Crystal & Space group & Case & Method & Remark & Optimised power factor S²σ for hole doping (directional mean, model calibrated on full matrix elements) [μW/(cm K²)] \\
\hline
Be5Te4S & P2_1, no. 4 & - & a model fitted to full electron-phonon transport (PBEsol, on bands fitted to HSE06's, with spin-orbit coupling) & - & 18 \\
α-GeTe & - & carriers: holes & a model fitted to full electron-phonon transport (PBEsol, on bands fitted to HSE06's, with spin-orbit coupling) & not converged & 66 \\